At the r²SCAN+U level, cubic Ba2MgFeO6 (Fm-3m) shows a closest Fe–O contact distance of 1.87 angstrom, a closest Mg–O contact distance of 2.12 angstrom and a closest Ba–O contact distance of 2.82 angstrom.